Computed values

Task: estimate the r2SCAN+rVV10 result for Al₃Co₄Mo [P4/mmm].
Answer: electronic density of states near the Fermi level (within about 0.2 eV) 0.341 states/eV per atom, DOS spin polarization near EF 77.44 % and largest on-site spin moment 0.912 Bohr magnetons

Task: estimate the r²SCAN result for Cu₂MnSb [P4/mmm].
Answer: NN Cu–Mn separation 2.78 Å and NN Cu–Sb separation 2.78 Å